{"compound": "calcium metagermanate garnet", "system": "O-site vacancy, frac. coords [0.07, 0.33, 0.03], Wyckoff symbol 16f", "method": "r2SCAN with HSE06 band edges", "remark": "further charges may be stable", "full width at half maximum of the emission band at 300 K for hole capture at charge 0 [eV]": 0.66}
{"compound": "α-gallium sesquioxide", "system": "N replacing O", "method": "DFT-HSE06", "full width at half maximum of the emission band at 300 K for electron capture at charge 0 [eV]": 0.73}
{"compound": "2H-barium nickel trioxide", "space_group": "P6_3/mmc, hexagonal", "system": "Co replacing Ni", "method": "r2SCAN with HSE06 band edges", "full width at half maximum of the emission band at 300 K for electron capture at charge +1 [eV]": 0.44}
{"compound": "Ga27As26N", "space_group": "P1, triclinic", "system": "N-site vacancy", "method": "r2SCAN with HSE06 band edges", "full width at half maximum of the emission band at 300 K for electron capture at charge 0 [eV]": 0.30}
{"compound": "marcasite-type osmium ditelluride", "system": "Br replacing Te", "method": "r2SCAN with HSE06 band edges", "full width at half maximum of the emission band at 300 K for hole capture at charge 0 [eV]": 0.22}
{"compound": "Ba2HfTiO6", "space_group": "P4mm, tetragonal", "system": "Nb replacing Hf", "method": "r2SCAN with HSE06 band edges", "full width at half maximum of the emission band at 300 K for hole capture at charge 0 [eV]": 0.43}
{"compound": "orthorhombic strontium tin oxide", "space_group": "Pnma, orthorhombic", "system": "native O interstitial", "method": "r2SCAN with HSE06 band edges", "remark": "further charges may be stable", "full width at half maximum of the emission band at 300 K for electron capture at charge +1 [eV]": 0.70}
{"compound": "M'-yttrium orthotantalate", "system": "Y-site vacancy", "method": "r2SCAN with HSE06 band edges", "full width at half maximum of the emission band at 300 K for electron capture at charge -2 [eV]": 0.77}